## Sr3Te2S (P-3m1), p-type carriers
HSE06 + spin-orbit coupling results
Seebeck coefficient α for a doping density of 1e+18/cm³ at 600 K: 502 uV/K
Seebeck coefficient α for a doping density of 1e+19/cm³ at 600 K: 308 uV/K
Seebeck coefficient α for a doping density of 1e+20/cm³ at 600 K: 140 uV/K
Seebeck coefficient α for a doping density of 1e+21/cm³ at 600 K: 51 uV/K